DFT results

At the PBEsol+DMFT level, Li2RuO3 (lithium ruthenium oxide) (C2/m, no. 12) shows a maximum long-time d-shell magnetic moment in the paramagnetic phase of 0.830 Bohr magnetons, a max. instantaneous d moment of 1.731 Bohr magnetons and a quasi-particle mass in units of the bare band mass of 1.889. At the r²SCAN+U level, Eu2LuNbO6 (europium lutetium niobium oxide) (P2_1/c, no. 14) shows a spin wave (SW) bandwidth WSW of 0.62 meV.